Simulation summary

[r²SCAN] mullite-type Ga4Bi2O9: conventional cell volume (Z = 2) = 392.7 Å³
[r²SCAN] Ba5Sb2OS (space group P4/mmm, #123): unit cell volume = 330.5 Å³, number of atoms in the cell = 9